Calculations on Al2 Au1 Pr1 (space group R3̄m, no. 166) with r²SCAN yield a unit-cell volume (hexagonal axes, 36 atoms) of 736.9 Å³.
With LDA, we obtain for Ag1 Rb5 Te3 (space group P6̄2m, no. 189) a unit-cell volume (9 atoms) of 380.9 Å³ and a volume per atom of 42.32 Å³.
Calculations on Cu3 Mg2 S4 Te1 (space group R3m, no. 160) with PET-OMat-S (machine-learned potential) yield a unit-cell volume (hexagonal axes) of 639.3 Å³ and a number of atoms in the cell of 30.
With r²SCAN, we obtain for Ag1 Mn1 P1 Sr1 (space group P4/nmm, no. 129) a unit-cell volume of 165.1 Å³ and a number of atoms in the cell of 8.
With rVV10, we obtain for P6 Si1 Sn5 (space group Cm, no. 8) a unit-cell volume (24 atoms) of 634.0 Å³ and a volume per atom of 26.42 Å³.
With r²SCAN, we obtain for Ge8 Mg3 O20 Sr1 (space group Pm, no. 6) a unit-cell volume of 335.1 Å³ and a number of formula units Z of 1.
Calculations on Hg2 Mg1 S3 (space group Imm2, no. 44) with HSE yield a unit-cell volume of 297.4 Å³ and a number of atoms in the cell of 12.
Calculations on Ba2 O1 S3 Ti1 (space group Immm, no. 71) with GGA-PBEsol yield a unit-cell volume of 305.0 Å³ and a number of formula units Z of 2.
With r²SCAN, we obtain for Li2LuScO4 (space group P2/c) a unit-cell volume (Z = 2) of 173.3 Å³.
With PET-OMAD-S+D3(BJ) (machine-learned potential), we obtain for orthorhombic Sb₂Se₃ (space group Pnma, no. 62) a unit-cell volume (20 atoms) of 491.5 Å³ and a volume per atom of 24.57 Å³.
Calculations on In2 Se7 Te1 Zn5 (space group Cm, no. 8) with PET-OMAD-S+D3(BJ) (machine-learned potential) yield a unit-cell volume of 718.8 Å³ and a number of atoms in the cell of 30.
Calculations on Sb (space group R3̄m, no. 166) with PBE+D3(BJ) yield a unit-cell volume (hexagonal axes) of 85.32 Å³ and a number of atoms in the cell of 3.
Calculations on Cs1 F6 Mo1 (space group Immm, no. 71) with r2SCAN+U yield a unit-cell volume of 471.7 Å³ and a number of formula units Z of 2.
With r²SCAN, we obtain for Ac1 O7 Rb2 Ta2 (space group I4/mmm, no. 139) a unit-cell volume of 369.8 Å³ and a number of atoms in the cell of 24.
With PET-OMAD-S (machine-learned potential), we obtain for As2 Ga3 In1 Sb2 (space group Amm2, no. 38) a unit-cell volume (16 atoms) of 431.6 Å³ and a volume per atom of 26.98 Å³.
Calculations on Ge1 O4 Si1 (space group I4₁md, no. 109) with PET-OMAD-S (machine-learned potential) yield a unit-cell volume of 207.1 Å³ and a number of formula units Z of 4.